Task: estimate the DFT (r2SCAN) result for Sn$_{4}$PtPd$_{2}$ in No. 166.
Answer: bare conduction-electron plasma energy E$_{p}$ 6.37 eV, lowest principal unscreened plasma frequency 4.97 eV, lowest plasmon excitation energy 14.05 eV, localised surface plasmon Q factor (−ε$_{1}$/ε$_{2}$) for 633 nm light 0.14, solar energy absorption of an opaque layer 34 % and visible transmittance T$_{vis}$ at a film thickness of 10 nm 21 %

Q: What does DFT (r2SCAN) give for CdPb$_{3}$Se$_{3}$Te in No. 160 (remark: without LO-TO splitting)?
A: The highest optical phonon frequency at Γ is 150 cm^-1.

Q: What does DFT (r2SCAN) give for ordered CaIn$_{0.8}$Al$_{0.2}$ in No. 123?
A: The CIELAB lightness L* is 80, the a* coordinate in CIELAB color space is 10, the CIE 1976 b* coordinate is -1 and the C*$_{ab}$ is 10.

Task: estimate the r²SCAN+rVV10 result for Cs2AgPuCl6 in Fm-3m.
Answer: separation of the two highest valence bands in the VBM spin channel 0.04 eV and energy spacing ΔE between the α- and β-spin valence-band tops 1.21 eV